{"formula": "MoBO3", "sg": "R-3c", "case": "(10-14) surface, on: cation", "xc": "r2SCAN+U", "energy change upon H2O adsorption on a metal or metalloid ion [eV]": -1.54, "energy change upon NH3 adsorption on a metal or metalloid ion [eV]": -1.76, "adsorption energy difference (H2O minus NH3) at a metal or metalloid cation site [eV]": 0.22}
{"formula": "CdSiN2", "sg": "No. 122", "case": "-2.4% biaxial strain in the (001) plane", "xc": "r2SCAN meta-GGA", "remark": "without LO-TO splitting", "ω_max(Γ) [cm^-1]": 934}